DFT results

LaRu (P63/mmc) by MS-PBEl => cell volume V 101.6 Å³, number of formula units Z 2, volume per atom 25.40 Å³
SiSCl2 (C2/m, #12) by r²SCAN+D4 => volume of the conventional unit cell 431.5 Å³, number of formula units Z 4
Nb2Fe2Zn2O9 (Cc, #9) by PBE+U => volume of the conventional unit cell (60 atoms) 703.2 Å³
monoclinic HfO2 (P21/c) by GGA-PBEsol => unit cell volume 135.4 Å³, number of formula units Z 4, volume per atom 11.28 Å³
β-SnS (Cmcm, #63) by DFT-LDA => unit-cell volume (8 atoms) 178.0 Å³, volume per atom 22.25 Å³
In4Sb3P (Pmm2, #25) by r²SCAN+rVV10 => cell volume 257.1 Å³, number of formula units Z 1, volume per atom 32.14 Å³
Bi2CdYbCs2 (P-4m2, #115) by r²SCAN+rVV10 => unit cell volume (Z = 1) 239.6 Å³, volume per atom 39.93 Å³
TaAl2 (Pmmn) by r²SCAN+rVV10 => unit cell volume 100.3 Å³, number of atoms in the cell 6
Pt3IrTh2Ge4 (P4mm, #99) by r²SCAN => unit-cell volume 189.0 Å³, number of formula units Z 1
Co2Pd2Ni3 (Imm2) by SevenNet-0 (machine-learned potential) => conventional cell volume 172.5 Å³, number of atoms in the cell 14
Bi4As2S3 (P-3m1, #164) by rev-vdW-DF2 => volume of the unit cell 239.2 Å³, number of atoms in the cell 9
Sn4In3 (C2/m, #12) by GGA-PBEsol => unit cell volume (14 atoms) 398.8 Å³, volume per atom 28.48 Å³
Cu2InAlO4 (R-3m) by GGA-PBEsol => unit-cell volume (hexagonal axes) 280.4 Å³, number of formula units Z 3, volume per atom 11.68 Å³
PtF2 (P42/mnm, #136) by DFT-LDA (remark: doubtful: a missing or small moment may come from starting with too little spin, or none) => unit cell volume (Z = 2) 79.48 Å³
AlGaFe4N2 (P-6m2, #187) by PET-OMat-S (machine-learned potential) => unit-cell volume (8 atoms) 84.83 Å³
Co2NbMg (Fm-3m, #225) by HSE (remark: doubtful) => unit cell volume 238.2 Å³, number of formula units Z 4